DFT results

| formula | space group | theory | unit cell volume (10 atoms) [Å³] |
|---|---|---|---|
| EuIr2Si2 (europium iridium silicide) | #139 | hybrid DFT (HSE06) | 172.2 |